Computed values

AgAl in I41/amd / DFT-LDA / unit cell volume 126.0 Å³ / number of atoms in the cell 8
Si6C3Sn2Ge in Cm / GGA-PBE / unit cell volume 422.3 Å³ / number of formula units Z 2 / volume per atom 17.60 Å³
magnesium sesquicarbide in C2/m / GGA-PBEsol / unit cell volume (Z = 2) 107.8 Å³
CoFe$_3$B$_4$ in Pm / r2SCAN meta-GGA / unit cell volume (Z = 1) 63.71 Å³
Zr$_2$LiK$_3$Te$_6$ in C2/m / r2SCAN+rVV10 / unit cell volume (24 atoms) 772.6 Å³ / volume per atom 32.19 Å³
CoAu3 in P4/mmm / AM05 (remark: not the ground state) / unit cell volume (Z = 1) 62.54 Å³ / volume per atom 15.64 Å³
Eu5NiPb3 in P63/mcm / PBE+U / unit cell volume 601.9 Å³ / number of formula units Z 2
Zn$_5$NiSc$_6$ in Cmmm / GGA-PBEsol / unit cell volume 419.8 Å³ / number of atoms in the cell 24 / volume per atom 17.49 Å³
LiEuCl3 in Cmcm / r2SCAN+rVV10 / unit cell volume (20 atoms) 431.2 Å³
WMoGa$_2$O$_8$F$_2$ in P-4m2 / HSE06 hybrid DFT / unit cell volume 184.9 Å³ / number of formula units Z 1
Sr$_3$Al$_3$Ge$_2$NbO$_{14}$ in P321 / DFT-LDA / unit cell volume (Z = 1) 289.5 Å³
AlInNi$_4$Zr$_2$ in P-3m1 / r2SCAN meta-GGA / unit cell volume 121.7 Å³ / number of atoms in the cell 8